{"compound": "ThPu2O6", "space_group": "P-3m1", "method": "r²SCAN+U", "volume of the unit cell [Å³]": 123.2, "number of formula units Z": 1}
{"compound": "ScPt2Zn", "space_group": "No. 69", "method": "rMS-RPBEl", "unit cell volume (16 atoms) [Å³]": 250.7}
{"compound": "AgCd2AlSe4", "space_group": "No. 121", "method": "DFT (LDA)", "conventional cell volume (Z = 2) [Å³]": 405.2}
{"compound": "VW3(PO4)6", "space_group": "No. 1", "method": "r²SCAN+U", "unit cell volume (Z = 1) [Å³]": 466.5}
{"compound": "Bi14Te13Se8", "space_group": "No. 148", "method": "r²SCAN+rVV10", "conventional cell volume (hexagonal axes) [Å³]": 3449, "number of atoms in the cell": 105}
{"compound": "Cs2PtTe2", "space_group": "No. 71", "method": "DFT-r2SCAN", "cell volume (Z = 2) [Å³]": 387.6}
{"compound": "(SF6)(F2)", "space_group": "No. 15", "method": "DFT-r2SCAN", "unit cell volume (Z = 8) [Å³]": 1014, "volume per atom [Å³]": 14.09}
{"compound": "Mg4TiV3P16O48", "space_group": "No. 2", "method": "r²SCAN+U", "unit cell volume (Z = 1) [Å³]": 874.1}
{"compound": "Ti2N", "space_group": "No. 162", "method": "DFT-r2SCAN", "cell volume V (9 atoms) [Å³]": 109.6, "volume per atom [Å³]": 12.17}
{"compound": "GaAlSb2", "space_group": "C2", "method": "DFT-PBE", "cell volume V [Å³]": 241.0, "number of formula units Z": 2, "volume per atom [Å³]": 30.12}
{"compound": "Na6AsPS4Se4", "space_group": "No. 1", "method": "DFT-PBEsol", "unit cell volume [Å³]": 361.5, "number of formula units Z": 1}
{"compound": "NiH", "space_group": "Fm-3m", "method": "PET-OMAD-S (machine-learned potential)", "conventional cell volume (8 atoms) [Å³]": 49.43}
{"compound": "TiSnS4", "space_group": "No. 164", "method": "DFT (LDA)", "cell volume (6 atoms) [Å³]": 117.1}
{"compound": "MgZnSSe", "space_group": "No. 156", "method": "DFT-PBE", "cell volume V [Å³]": 96.20, "number of formula units Z": 1, "volume per atom [Å³]": 24.05}
{"compound": "CsNa5As2", "space_group": "No. 164", "method": "r²SCAN+rVV10", "conventional cell volume [Å³]": 472.0, "number of formula units Z": 2}
{"compound": "Mn6C2O", "space_group": "No. 136", "method": "DFT-HSE06", "remark": "doubtful: the cell isn't fully relaxed", "unit cell volume [Å³]": 235.7, "number of formula units Z": 2, "volume per atom [Å³]": 13.09}
{"compound": "BaTi2SnO6", "space_group": "Fm-3m", "method": "PBE+U", "conventional cell volume (Z = 4) [Å³]": 517.5}
{"compound": "Hg2PbSSe2", "space_group": "No. 156", "method": "PET-MAD-S 1.6 (machine-learned potential)", "unit cell volume [Å³]": 378.7, "number of formula units Z": 2}
{"compound": "scheelite-type BaWO4", "method": "DFT-r2SCAN", "conventional cell volume [Å³]": 404.0, "number of formula units Z": 4, "volume per atom [Å³]": 16.83}
{"compound": "AgPdSn2", "space_group": "P4/mmm", "method": "DFT-HSE06", "cell volume V (Z = 1) [Å³]": 81.72}
{"compound": "CdHg4ZnS6", "space_group": "Cm", "method": "DFT-PBEsol", "unit cell volume (24 atoms) [Å³]": 578.0, "volume per atom [Å³]": 24.08}
{"compound": "NaAs4O6Br", "space_group": "No. 12", "method": "r²SCAN+rVV10", "volume of the unit cell [Å³]": 405.8, "number of formula units Z": 2, "volume per atom [Å³]": 16.91}
{"compound": "C5H8Te3", "space_group": "No. 15", "method": "r²SCAN+D3(BJ)", "unit cell volume [Å³]": 964.2, "number of formula units Z": 4, "volume per atom [Å³]": 15.07}
{"compound": "PbTaGe2", "space_group": "No. 25", "method": "RPBE", "volume of the unit cell (Z = 1) [Å³]": 107.9}